{"formula": "CaAl2C2", "sg": "P-3m1", "case": "-3.6% biaxial strain in the (0001) plane, other dimensions held", "xc": "mBEEF", "energy relative to the unstrained cell [meV/atom]": 44.62, "mean in-plane stress, positive in tension [GPa]": -16.36}
{"formula": "Al2RhRu2Ti", "sg": "#65", "case": "uniaxial strain ∥ [010]: +1.2%", "xc": "MACE-MPA-0 (machine-learned potential)", "energy relative to the unstrained cell [meV/atom]": 1.887, "uniaxial stress, positive in tension [GPa]": 3.619}
{"formula": "ordered Cd0.25Hg0.75S0.25Te0.75", "sg": "#38", "case": "+1.6% (001) biaxial strain", "xc": "Stillinger-Weber (force field)", "energy relative to the unstrained cell [meV/atom]": 2.934, "mean in-plane stress, positive in tension [GPa]": 0.912}
{"formula": "AlN", "sg": "P42/mnm", "case": "+2% biaxial strain in the (110) plane, other dimensions held", "xc": "PET-MAD-S 1.6+D3(BJ) (machine-learned potential)", "energy relative to the unstrained cell [meV/atom]": 12.41, "mean in-plane stress, positive in tension [GPa]": 8.942}